Computed values

Compound, Symmetry, Case, Functional, Remark, Result
monazite-type BiPO₄, -, electrons as charge carriers, HSE06+SOC, -, Seebeck coefficient α for a doping density of 1e+18/cm³ at 300 K -586 μV/K; Seebeck coefficient α for a doping density of 1e+19/cm³ at 300 K -389 μV/K; Seebeck coefficient α for a doping density of 1e+20/cm³ at 300 K -201 μV/K; Seebeck coefficient α for a doping density of 1e+21/cm³ at 300 K -68 μV/K
C₃H₄AgN₃, Pna2₁, electrons as charge carriers, HSE06+SOC, -, Seebeck coefficient α for a doping density of 1e+18/cm³ at 300 K -613 μV/K; Seebeck coefficient α for a doping density of 1e+19/cm³ at 300 K -417 μV/K; Seebeck coefficient α for a doping density of 1e+20/cm³ at 300 K -237 μV/K; Seebeck coefficient α for a doping density of 1e+21/cm³ at 300 K -94 μV/K
HfGeTe, P4/nmm, electrons as charge carriers, HSE06+SOC, -, Seebeck coefficient α for a doping density of 1e+21/cm³ at 300 K 2 μV/K
CdInPS, R3m, holes, HSE06+SOC, -, Seebeck coefficient α for a doping density of 1e+18/cm³ at 300 K 444 μV/K; Seebeck coefficient α for a doping density of 1e+19/cm³ at 300 K 261 μV/K; Seebeck coefficient α for a doping density of 1e+20/cm³ at 300 K 130 μV/K; Seebeck coefficient α for a doping density of 1e+21/cm³ at 300 K 39 μV/K
Mg₂SeS, R3̄m, electrons as charge carriers, HSE06+SOC, -, Seebeck coefficient α for a doping density of 1e+18/cm³ at 300 K -441 μV/K; Seebeck coefficient α for a doping density of 1e+19/cm³ at 300 K -248 μV/K; Seebeck coefficient α for a doping density of 1e+20/cm³ at 300 K -89 μV/K; Seebeck coefficient α for a doping density of 1e+21/cm³ at 300 K -22 μV/K
Cs₃N₄H₁₂F₃, I4̄3d, mobile holes (h⁺), r2SCAN+SOC, "The holes are so heavy that they may hop rather than move in bands, which the calculation assumes", Seebeck coefficient α for a doping density of 1e+18/cm³ at 300 K 755 μV/K; Seebeck coefficient α for a doping density of 1e+19/cm³ at 300 K 557 μV/K; Seebeck coefficient α for a doping density of 1e+20/cm³ at 300 K 359 μV/K; Seebeck coefficient α for a doping density of 1e+21/cm³ at 300 K 167 μV/K
Rb₂H₇P₃O₉, P1̄, mobile holes (h⁺), HSE06+SOC, "The holes are so heavy that they may hop rather than move in bands, which the calculation assumes", Seebeck coefficient α for a doping density of 1e+18/cm³ at 300 K 788 μV/K; Seebeck coefficient α for a doping density of 1e+19/cm³ at 300 K 590 μV/K; Seebeck coefficient α for a doping density of 1e+20/cm³ at 300 K 391 μV/K; Seebeck coefficient α for a doping density of 1e+21/cm³ at 300 K 188 μV/K
Si₂BP, I4̄2d, mobile holes (h⁺), HSE06+SOC, -, Seebeck coefficient α for a doping density of 1e+18/cm³ at 300 K 485 μV/K; Seebeck coefficient α for a doping density of 1e+19/cm³ at 300 K 291 μV/K; Seebeck coefficient α for a doping density of 1e+20/cm³ at 300 K 129 μV/K; Seebeck coefficient α for a doping density of 1e+21/cm³ at 300 K 43 μV/K
Al₂Ca₃Si₂, Immm, mobile holes (h⁺), HSE06+SOC, -, Seebeck coefficient α for a doping density of 1e+18/cm³ at 300 K 0 μV/K; Seebeck coefficient α for a doping density of 1e+19/cm³ at 300 K 0 μV/K; Seebeck coefficient α for a doping density of 1e+20/cm³ at 300 K 0 μV/K
InBiS₂, R3̄m, mobile holes (h⁺), HSE06+SOC, -, Seebeck coefficient α for a doping density of 1e+18/cm³ at 300 K -1 μV/K; Seebeck coefficient α for a doping density of 1e+20/cm³ at 300 K -2 μV/K; Seebeck coefficient α for a doping density of 1e+21/cm³ at 300 K -2 μV/K
FeSi4P4, P1, holes, HSE06+SOC, -, Seebeck coefficient α for a doping density of 1e+18/cm³ at 300 K 467 μV/K; Seebeck coefficient α for a doping density of 1e+19/cm³ at 300 K 277 μV/K; Seebeck coefficient α for a doping density of 1e+20/cm³ at 300 K 129 μV/K; Seebeck coefficient α for a doping density of 1e+21/cm³ at 300 K 62 μV/K
ZrMgY₂O₆, P2₁/c, electrons as charge carriers, r2SCAN+SOC, -, Seebeck coefficient α for a doping density of 1e+18/cm³ at 300 K -536 μV/K; Seebeck coefficient α for a doping density of 1e+19/cm³ at 300 K -340 μV/K; Seebeck coefficient α for a doping density of 1e+20/cm³ at 300 K -158 μV/K; Seebeck coefficient α for a doping density of 1e+21/cm³ at 300 K -42 μV/K
Sr3CaHf4O12, Pm, electrons, HSE06+SOC, -, Seebeck coefficient α for a doping density of 1e+18/cm³ at 300 K -464 μV/K; Seebeck coefficient α for a doping density of 1e+19/cm³ at 300 K -271 μV/K; Seebeck coefficient α for a doping density of 1e+20/cm³ at 300 K -117 μV/K; Seebeck coefficient α for a doping density of 1e+21/cm³ at 300 K -47 μV/K
CoP2, P21/c, electrons, HSE06+SOC, -, Seebeck coefficient α for a doping density of 1e+18/cm³ at 300 K -671 μV/K; Seebeck coefficient α for a doping density of 1e+19/cm³ at 300 K -473 μV/K; Seebeck coefficient α for a doping density of 1e+20/cm³ at 300 K -282 μV/K; Seebeck coefficient α for a doping density of 1e+21/cm³ at 300 K -107 μV/K
SmMgGa, P-62m, electrons, HSE06, -, Seebeck coefficient α for a doping density of 1e+18/cm³ at 300 K -18 μV/K; Seebeck coefficient α for a doping density of 1e+19/cm³ at 300 K -18 μV/K; Seebeck coefficient α for a doping density of 1e+20/cm³ at 300 K -19 μV/K; Seebeck coefficient α for a doping density of 1e+21/cm³ at 300 K -23 μV/K
Al(OH)₂Cl·2H₂O, C2/c, electrons as charge carriers, HSE06+SOC, -, Seebeck coefficient α for a doping density of 1e+18/cm³ at 300 K -400 μV/K; Seebeck coefficient α for a doping density of 1e+19/cm³ at 300 K -210 μV/K; Seebeck coefficient α for a doping density of 1e+20/cm³ at 300 K -67 μV/K